Simulation summary

formula & space group & functional & result \\
\hline
AcRuSiH & No. 129 & r2SCAN meta-GGA & free-carrier plasma energy without interband screening 2.51 eV; lowest of the three principal unscreened plasma energies 2.38 eV; lowest plasmon frequency 13.84 eV; total solar absorptance of an opaque surface 57 %; visible light transmittance of a 10 nm film 36 %; spectral width of the hyperbolic regime 0.00 eV \\
Mg$_4$In$_3$ & No. 139 & r2SCAN meta-GGA & free-carrier plasma energy without interband screening 7.64 eV; lowest of the three principal unscreened plasma energies 6.32 eV; lowest plasmon frequency 11.26 eV; LSPR quality factor −ε′/ε″ (λ = 633 nm) 1.8; total solar absorptance of an opaque surface 14 %; visible light transmittance of a 10 nm film 16 % \\
La3Pt2Ga3 & Cmcm & r2SCAN meta-GGA & free-carrier plasma energy without interband screening 3.07 eV; lowest of the three principal unscreened plasma energies 2.37 eV; lowest plasmon frequency 12.75 eV; LSPR quality factor −ε′/ε″ (λ = 633 nm) 0.58; total solar absorptance of an opaque surface 42 %; visible light transmittance of a 10 nm film 40 % \\
Y$_2$HfPt$_9$ & No. 123 & r2SCAN meta-GGA & free-carrier plasma energy without interband screening 4.05 eV; lowest of the three principal unscreened plasma energies 3.94 eV; lowest plasmon frequency 13.06 eV; total solar absorptance of an opaque surface 45 %; visible light transmittance of a 10 nm film 10 %; spectral width of the hyperbolic regime 0.00 eV \\
La$_3$IrIn & No. 11 & r2SCAN meta-GGA & free-carrier plasma energy without interband screening 2.36 eV; lowest of the three principal unscreened plasma energies 2.02 eV; lowest plasmon frequency 11.55 eV; LSPR quality factor −ε′/ε″ (λ = 633 nm) 0.06; total solar absorptance of an opaque surface 45 %; visible light transmittance of a 10 nm film 27 % \\
Y$_3$Rh$_2$Sn$_7$ & No. 65 & r2SCAN meta-GGA & free-carrier plasma energy without interband screening 3.90 eV; lowest of the three principal unscreened plasma energies 2.49 eV; lowest plasmon frequency 14.01 eV; total solar absorptance of an opaque surface 41 %; visible light transmittance of a 10 nm film 20 %; spectral width of the hyperbolic regime 0.00 eV \\
Mg$_2$Rh$_3$Sb & No. 65 & r2SCAN meta-GGA & free-carrier plasma energy without interband screening 3.95 eV; lowest of the three principal unscreened plasma energies 3.05 eV; lowest plasmon frequency 17.61 eV; total solar absorptance of an opaque surface 46 %; visible light transmittance of a 10 nm film 28 %; spectral width of the hyperbolic regime 0.00 eV \\
Sc3AuC & Pm-3m & r2SCAN meta-GGA & free-carrier plasma energy without interband screening 3.03 eV; lowest plasmon frequency 13.11 eV; total solar absorptance of an opaque surface 54 %; visible light transmittance of a 10 nm film 30 %; absorptive part ε$_2$ of the interband dielectric function averaged from 800 to 2500 nm 18 \\
CaLaMgZn & No. 216 & r2SCAN meta-GGA & free-carrier plasma energy without interband screening 3.90 eV; lowest plasmon frequency 10.79 eV; LSPR quality factor −ε′/ε″ (λ = 633 nm) 0.23; total solar absorptance of an opaque surface 40 %; visible light transmittance of a 10 nm film 27 %; absorptive part ε$_2$ of the interband dielectric function averaged from 800 to 2500 nm 26 \\
TaPdZn$_2$ & No. 123 & r2SCAN meta-GGA & free-carrier plasma energy without interband screening 5.39 eV; lowest of the three principal unscreened plasma energies 5.27 eV; lowest plasmon frequency 17.03 eV; LSPR quality factor −ε′/ε″ (λ = 633 nm) 0.44; total solar absorptance of an opaque surface 39 %; visible light transmittance of a 10 nm film 35 % \\
NdCuIn & No. 189 & r2SCAN meta-GGA & free-carrier plasma energy without interband screening 3.08 eV; lowest of the three principal unscreened plasma energies 2.40 eV; lowest plasmon frequency 12.59 eV; total solar absorptance of an opaque surface 44 %; visible light transmittance of a 10 nm film 22 %; spectral width of the hyperbolic regime 0.00 eV \\
FeRh$_2$Cu$_2$ & No. 166 & r2SCAN meta-GGA & free-carrier plasma energy without interband screening 4.86 eV; LSPR quality factor −ε′/ε″ (λ = 633 nm) 0.07; total solar absorptance of an opaque surface 35 %; visible light transmittance of a 10 nm film 15 %; spectral width of the hyperbolic regime 0.00 eV; absorptive part ε$_2$ of the interband dielectric function averaged from 800 to 2500 nm 41 \\
La$_2$Ag$_3$Au$_2$ & No. 12 & r2SCAN meta-GGA & free-carrier plasma energy without interband screening 3.53 eV; lowest of the three principal unscreened plasma energies 2.71 eV; lowest plasmon frequency 9.79 eV; LSPR quality factor −ε′/ε″ (λ = 633 nm) 0.32; total solar absorptance of an opaque surface 42 %; visible light transmittance of a 10 nm film 33 % \\
Te & Pnnm & r²SCAN+rVV10 & free-carrier plasma energy without interband screening 6.81 eV; lowest of the three principal unscreened plasma energies 1.76 eV; lowest plasmon frequency 5.72 eV; total solar absorptance of an opaque surface 37 %; spectral width of the hyperbolic regime 1.41 eV \\
PuRh$_3$ & No. 221 & r2SCAN meta-GGA & free-carrier plasma energy without interband screening 5.58 eV; lowest of the three principal unscreened plasma energies 5.30 eV; lowest plasmon frequency 11.20 eV; LSPR quality factor −ε′/ε″ (λ = 633 nm) 0.20; total solar absorptance of an opaque surface 36 %; visible light transmittance of a 10 nm film 17 % \\
TiZn2 & Fd-3m & r2SCAN meta-GGA & free-carrier plasma energy without interband screening 4.15 eV; lowest plasmon frequency 14.24 eV; LSPR quality factor −ε′/ε″ (λ = 633 nm) 0.23; total solar absorptance of an opaque surface 42 %; visible light transmittance of a 10 nm film 27 %; absorptive part ε$_2$ of the interband dielectric function averaged from 800 to 2500 nm 34 \\